## magnesium metastannate (MgSnO3) [P21/m]
rVV10 results
unit cell volume: 141.5 Å³
number of atoms in the cell: 10
volume per atom: 14.15 Å³

## kesterite silver zinc tin sulfide
r²SCAN results
unit cell volume: 367.7 Å³
number of formula units Z: 2

## chalcopyrite magnesium germanium arsenide
HSE06+D3 results
unit cell volume (Z = 4): 378.7 Å³
volume per atom: 23.67 Å³

## Cu6SeTe3 [R3]
PBEsol results
volume of the unit cell (hexagonal axes): 549.5 Å³
number of atoms in the cell: 30
volume per atom: 18.32 Å³

## KAgF5 [C2/m]
r²SCAN results
cell volume (Z = 2): 206.1 Å³
volume per atom: 14.72 Å³

## Cs4ZnSb2 (cesium zinc antimonide) [R-3m]
B1WC results
unit cell volume (hexagonal axes): 1073 Å³
number of formula units Z: 3

## ScPd2Ga4 intermetallic [R-3m]
HSE06 results
cell volume (hexagonal axes, 21 atoms): 351.9 Å³
volume per atom: 16.76 Å³

## L12 Ga3Sc
r²SCAN results
cell volume V (Z = 1): 67.56 Å³

## RbKH2 (rubidium potassium hydride) [P4/mmm]
PBE results
volume of the conventional unit cell: 101.2 Å³
number of atoms in the cell: 4
volume per atom: 25.31 Å³

## LiTl3O2 (lithium thallium oxide) [C2/m]
vdW-DF-cx results
unit-cell volume (24 atoms): 466.3 Å³

## La2LuCl9 (lanthanum lutetium chloride) [P321]
HSE06 results
volume of the unit cell (Z = 2): 985.2 Å³

## β-silver orthovanadate
r²SCAN results
volume of the conventional unit cell (Z = 2): 242.6 Å³

## B2F2O3Sn [P31m]
r2SCAN+rVV10 results
volume of the conventional unit cell (8 atoms): 81.76 Å³

## Be8P16Si4Sn3V [I-4]
r²SCAN results
volume of the unit cell (Z = 2): 1153 Å³

## Li2TaNbO6 [P4/m]
PBE results
unit-cell volume (10 atoms): 115.4 Å³

## WTeSe [C2/m]
r2SCAN+rVV10 results
unit cell volume: 287.2 Å³
number of atoms in the cell: 12
volume per atom: 23.93 Å³

## K3Br2Cl [Cmcm]
LDA results
unit-cell volume (24 atoms): 724.8 Å³

## MgAl2 intermetallic [Cmcm]
PET-MAD-S 1.6 (machine-learned potential) results
conventional cell volume: 213.5 Å³
number of formula units Z: 4
volume per atom: 17.79 Å³

## MgYAg2 intermetallic [P4/mmm]
PBEsol results
cell volume (Z = 1): 81.98 Å³
volume per atom: 20.49 Å³

## Bi2Sb2SeTe5 [P2/m]
PET-OMat-S+D3(BJ) (machine-learned potential) results
unit cell volume: 318.0 Å³
number of formula units Z: 1
volume per atom: 31.80 Å³

## O6PmSbTi [P312]
HSE06 results
cell volume V: 117.4 Å³
number of atoms in the cell: 9

## bismuth tantalate (BiTaO4) [Pnna]
rev-vdW-DF2 results
volume of the conventional unit cell (24 atoms): 335.5 Å³
volume per atom: 13.98 Å³

## Sc3Hf2N4 [C2/m]
r²SCAN results
unit cell volume: 230.4 Å³
number of atoms in the cell: 18

## O6SeY2 [I-42m]
rMS-RPBEl results
unit-cell volume (18 atoms): 251.0 Å³

## Mo3Al4B2 [C2/m]
r²SCAN results
unit-cell volume: 459.0 Å³
number of atoms in the cell: 36

## MnNi2Al3 intermetallic [P4/mmm]
AM05 results
volume of the conventional unit cell (6 atoms): 72.02 Å³

## Al2GeMgN4 [Pmn21]
HSE06 results
volume of the unit cell (Z = 2): 176.2 Å³
volume per atom: 11.01 Å³

## BaCaZr2O6 [Pmm2]
SevenNet-l3i5 (machine-learned potential) results
volume of the unit cell: 151.1 Å³
number of formula units Z: 1

## SrC3H [P-3m1]
r²SCAN results
volume of the conventional unit cell (Z = 2): 129.6 Å³
volume per atom: 12.96 Å³

## As3CuSi3Zr3 [P4/nmm]
r²SCAN results
cell volume V: 347.0 Å³
number of formula units Z: 2

## GeHfTe [P4/nmm]
optB88-vdW results
volume of the conventional unit cell: 133.8 Å³
number of formula units Z: 2

## Na2Tl3Br5 (sodium thallium bromide) [C2/m]
r2SCAN+rVV10 results
cell volume V (20 atoms): 628.6 Å³